{"compound": "YScAu4Zn2", "space_group": "R-3m", "method": "DFT (r2SCAN)", "electrons per atom (filled shells, Y 4d)": 2.4, "band centre from the Fermi level (filled shells, Y 4d) [eV]": -2.77, "electrons per atom (filled shells, Sc 3d)": 2.0, "band centre from the Fermi level (filled shells, Sc 3d) [eV]": -2.75, "electrons per atom (filled shells, Au 5d)": 9.7, "band centre from the Fermi level (filled shells, Au 5d) [eV]": -5.03}
{"compound": "NiCoP", "space_group": "P4/nmm", "method": "DFT (r2SCAN)", "electrons per atom (filled shells, Co 3d)": 8.0, "band centre from the Fermi level (filled shells, Co 3d) [eV]": -1.83, "electrons per atom (filled shells, Ni 3d)": 8.8, "band centre from the Fermi level (filled shells, Ni 3d) [eV]": -2.83, "electrons per atom (filled shells, P 3p)": 3.7, "band centre from the Fermi level (filled shells, P 3p) [eV]": -5.87}
{"compound": "In3CuPt2YGd2", "space_group": "Amm2", "method": "DFT (r2SCAN)", "electrons per atom (filled shells, In 5p)": 2.3, "band centre from the Fermi level (filled shells, In 5p) [eV]": -2.60}